We ran r2SCAN on Y2Al (P63/mmc) and found that its cell volume V is 160.0 Å³ and its number of atoms in the cell is 6. We ran PET-MAD-S 1.6 (machine-learned potential) on Zn2In2GaGe (P1) (remark: doubtful) and found that its cell volume V is 120.5 Å³ and its number of atoms in the cell is 6. When Zr3GeO8 (P-4m2) is calculated with MACE-MPA-0+D3(BJ) (machine-learned potential), the cell volume V is 134.8 Å³ and the number of formula units Z is 1. We ran PBE on simple cubic bismuth and found that its cell volume V is 35.14 Å³ and its number of atoms in the cell is 1. When OsPdSb6 (C2/m) is calculated with r2SCAN+rVV10, the cell volume V (Z = 4) is 816.3 Å³. We ran r2SCAN on CsPbBiF6 (P21/m) and found that its cell volume V (Z = 2) is 342.7 Å³. When FeGa2Ge (P42nm) is calculated with r2SCAN+rVV10, the cell volume V is 245.3 Å³, the number of formula units Z is 4 and the volume per atom is 15.33 Å³. We ran r2SCAN on YGa4 (P21/m) and found that its cell volume V (10 atoms) is 196.0 Å³. When MgGeZn3O5 (Imm2) is calculated with SevenNet-l3i5 (machine-learned potential), the cell volume V (Z = 2) is 265.7 Å³ and the volume per atom is 13.28 Å³. When MoMgZn2 (P4/mmm) is calculated with r2SCAN, the cell volume V (4 atoms) is 62.05 Å³. When Rb4BeP2 (R-3m) is calculated with r2SCAN+rVV10, the cell volume V (hexagonal axes) is 744.9 Å³ and the number of atoms in the cell is 21. When LiTaIrAl (F-43m) is calculated with MS2, the cell volume V is 228.0 Å³ and the number of formula units Z is 4. When titanium (Fddd) is calculated with HSE06, the cell volume V (8 atoms) is 137.3 Å³. We ran r2SCAN on Ca2Zn3Se5 (R3m) and found that its cell volume V (hexagonal axes) is 813.2 Å³, its number of formula units Z is 3 and its volume per atom is 27.11 Å³. We ran PBE on SrH2 (Fm-3m) and found that its cell volume V (Z = 4) is 204.8 Å³. When Y2HfNbSi2 (P-4m2) is calculated with OFR2, the cell volume V (Z = 1) is 127.1 Å³.